{"compound": "Sr2LaAlO5 (strontium lanthanum aluminum oxide)", "space_group": "#46", "method": "r2SCAN+U, at the ground state's structure", "estimated depth of Ce³⁺'s 5d level below the conduction band [eV]": 0.64}
{"compound": "Gd6O(CO3)6(OH)4", "space_group": "P3", "method": "PBEsol, at the ground state's structure", "estimated depth of Ce³⁺'s 5d level below the conduction band [eV]": 0.84}
{"compound": "LaLu(BO3)2", "space_group": "#26", "method": "r2SCAN+U, at the ground state's structure", "estimated depth of Ce³⁺'s 5d level below the conduction band [eV]": 0.11}